PtPd2Nb (space group I4/mmm) / r2SCAN / average Bader volume of Nb 12.5 Å^3 / average Bader volume of Pd 15.4 Å^3 / average Bader volume of Pt 18.2 Å^3
C4H15N9O12 (space group P-1) / r²SCAN+rVV10 / average Bader volume of C 8.1 Å^3 / average Bader volume of H 2.6 Å^3 / average Bader volume of O 14.7 Å^3 / average Bader volume of N 10.1 Å^3